{"formula": "ordered Mg0.75Hg0.25S0.5Se0.5", "sg": "Cm", "xc": "PET-OMat-S (machine-learned potential)", "cell volume V [Å³]": 413.2, "number of atoms in the cell": 16}
{"formula": "Ta2SiC", "sg": "P4/mmm", "xc": "r2SCAN meta-GGA", "volume of the conventional unit cell [Å³]": 55.92, "number of formula units Z": 1, "volume per atom [Å³]": 13.98}
{"formula": "Zr3In", "sg": "Pmma", "xc": "r2SCAN meta-GGA", "unit cell volume (Z = 8) [Å³]": 715.8}
{"formula": "CaSnTe2", "sg": "P4/mmm", "xc": "MS2", "cell volume [Å³]": 127.0, "number of atoms in the cell": 4}
{"formula": "InGaAs2", "sg": "Pmm2", "xc": "MACE-MPA-0 (machine-learned potential)", "volume of the unit cell [Å³]": 107.1, "number of formula units Z": 1, "volume per atom [Å³]": 26.78}
{"formula": "Sr2IrH6", "sg": "Fm-3m", "xc": "r2SCAN meta-GGA", "volume of the unit cell (36 atoms) [Å³]": 444.6}
{"formula": "CaPtGa5", "sg": "P4/mmm", "xc": "r2SCAN meta-GGA", "volume of the conventional unit cell [Å³]": 129.7, "number of atoms in the cell": 7}
{"formula": "LiYCu4", "sg": "F-43m", "xc": "GGA-PBEsol", "volume of the unit cell [Å³]": 348.9, "number of atoms in the cell": 24, "volume per atom [Å³]": 14.54}